Zr6ZnS2 (space group Pnnm)
functional: r2SCAN meta-GGA
nearest-neighbour bond length d(Zr–S): 2.62 Å
nearest-neighbour bond length d(Zr–Zn): 2.74 Å

Ba7Cu3 (space group P6_3mc)
functional: r2SCAN meta-GGA
nearest-neighbour bond length d(Ba–Cu): 3.26 Å

La2CoGaSb (space group P4/mmm)
functional: r2SCAN+rVV10
nearest-neighbour bond length d(Co–Ga): 2.29 Å
nearest-neighbour bond length d(La–Co): 2.62 Å
nearest-neighbour bond length d(La–Sb): 3.48 Å

NaSr3PdO6 (space group R-3c)
functional: r2SCAN meta-GGA
nearest-neighbour bond length d(Pd–O): 2.00 Å
nearest-neighbour bond length d(Na–O): 2.38 Å
nearest-neighbour bond length d(Sr–O): 2.53 Å

C16H13Br4N (space group P-1)
functional: r2SCAN+rVV10
nearest-neighbour bond length d(C–H): 1.08 Å
first-neighbor distance r(C–C): 1.38 Å
nearest-neighbour bond length d(C–N): 1.38 Å
nearest-neighbour bond length d(C–Br): 1.89 Å

Tl3Ce3PaSe8 (space group R-3m)
functional: r2SCAN+rVV10
nearest-neighbour bond length d(Pa–Se): 2.88 Å
nearest-neighbour bond length d(Ce–Se): 2.97 Å
nearest-neighbour bond length d(Tl–Se): 3.31 Å

Fe2CuZn (space group Cmm2)
functional: r2SCAN meta-GGA
first-neighbor distance r(Fe–Fe): 2.48 Å
first-neighbor distance r(Cu–Cu): 2.51 Å
first-neighbor distance r(Zn–Zn): 2.51 Å

Cs3CeEr3Se8 (space group R-3m)
functional: r2SCAN+rVV10
nearest-neighbour bond length d(Er–Se): 2.84 Å
nearest-neighbour bond length d(Ce–Se): 2.86 Å
nearest-neighbour bond length d(Cs–Se): 3.58 Å

MgPd6Au5 (space group Cmmm)
functional: r2SCAN meta-GGA
nearest-neighbour bond length d(Mg–Pd): 2.73 Å
nearest-neighbour bond length d(Pd–Au): 2.74 Å

CaGaTeO5 (space group C2/c)
functional: r2SCAN meta-GGA
nearest-neighbour bond length d(Ga–O): 1.84 Å
nearest-neighbour bond length d(Te–O): 2.00 Å
nearest-neighbour bond length d(Ca–O): 2.38 Å

Ti2O(PO4)2·H2O (space group P2_1)
functional: r2SCAN meta-GGA
nearest-neighbour bond length d(H–O): 0.98 Å
nearest-neighbour bond length d(P–O): 1.53 Å
nearest-neighbour bond length d(Ti–O): 1.79 Å

Ir4CuAl5 (space group P4/mmm)
functional: r2SCAN meta-GGA
nearest-neighbour bond length d(Cu–Al): 2.56 Å
nearest-neighbour bond length d(Ir–Al): 2.59 Å